At the r2SCAN level, tetragonal NbRuRhAl (No. 99) shows an energy of formation of -0.7 eV per atom. According to r2SCAN, tetragonal Na3Hg2 (No. 136) has an energy of formation of -0.2 eV per atom. Measurements on it find a formation enthalpy of -94.4 kJ/mol. At the BLYP level, hexagonal Ti3Sb (No. 194) (remark: doubtful: it includes the strain energy of another functional's geometry) shows an energy of formation of -0.2 eV per atom. At the r2SCAN+rVV10 level, monoclinic Pd2AsSe3 (No. 4) shows an energy of formation of -0.3 eV per atom. According to r2SCAN, monoclinic KMn3O6 (No. 12) has an energy of formation of -2.1 eV per atom. According to HSE06, monoclinic CdZn3Te4 (No. 8) has an energy of formation of -0.6 eV per atom. According to r2SCAN, cubic ScRu2In (No. 225) has an energy of formation of -0.3 eV per atom. According to r2SCAN, monoclinic Pb(SCN)2 (lead(II) thiocyanate) (No. 15) has an energy of formation of 0.1 eV per atom. Experiment gives it a formation enthalpy of 115.06 kJ/mol, or 0.17036 eV/atom.